Simulation summary

Q: What does r2SCAN+U give for Cu2NiV3(PO4)6 (P1)?
A: The average volume per atom is 11.8 A^3/atom.

Q: What does PBEsol give for MgCo2AsP (Cm) (remark: doubtful: it relaxed to a cell whose proportions differ from the given one's by over 8%)?
A: The average volume per atom is 13.7 A^3/atom.

Task: estimate the r²SCAN result for Sc2Pd2In (P4/mbm).
Answer: average volume per atom 19.0 A^3/atom

Q: What does r²SCAN give for ZrSbSe (Immm)?
A: The average volume per atom is 23.6 A^3/atom.